{"formula": "monoclinic Cu2 Mn1 Se3 Sn1 Te1", "sg": "Cm, No. 8", "xc": "r2SCAN+rVV10", "cell volume V (Z = 2) [Å³]": 394.1}
{"formula": "orthorhombic Cr1 Mo2 Os6 Si3", "sg": "Immm, No. 71", "xc": "HSE06", "cell volume V [Å³]": 324.4, "number of atoms in the cell": 24}
{"formula": "tetragonal Au", "sg": "I4/mmm, No. 139", "xc": "PBE", "cell volume V [Å³]": 35.90, "number of atoms in the cell": 2, "volume per atom [Å³]": 17.95}
{"formula": "tetragonal O4 Zr3", "sg": "I-4m2, No. 119", "xc": "r2SCAN", "cell volume V [Å³]": 171.2, "number of formula units Z": 2}
{"formula": "Zr2Sn", "sg": "Cmmm", "xc": "r2SCAN+rVV10", "cell volume V (12 atoms) [Å³]": 264.6}
{"formula": "monoclinic Ba2 Na3 Pa1 S6", "sg": "C2/m, No. 12", "xc": "r2SCAN+rVV10", "cell volume V [Å³]": 637.4, "number of atoms in the cell": 24}
{"formula": "monoclinic CsTi(C2O4)2·5H2O", "sg": "P21/m, No. 11", "xc": "r2SCAN+U+rVV10", "cell volume V (Z = 2) [Å³]": 562.6, "volume per atom [Å³]": 9.700}
{"formula": "rhombohedral C1 Ca1 O3", "sg": "R3m, No. 160", "xc": "HSE06", "cell volume V (hexagonal axes, Z = 3) [Å³]": 174.1, "volume per atom [Å³]": 11.61}